Computed values

crystal; space group; method; hole mobility at 600 K (AMSET) [cm²/Vs]; (S²σ)_max for hole doping (AMSET, T = 600 K) [μW/(cm K²)]; S (AMSET, p = 10¹⁹ cm⁻³, T = 600 K) [μV K⁻¹]; maximum p-type thermoelectric figure of merit at 600 K (assumed κ_L); μ_h (AMSET, 600 K, second-best axis) [cm²/Vs]; polar optical phonon scattering rate of holes in the pure crystal at 600 K [per ps]
In3AsSe3; Cm; AMSET without the carriers' screening of phonons (r2SCAN's bands fitted to HSE06's, with spin-orbit coupling); 6; 6.3; 456; 0.33; 1; 305.1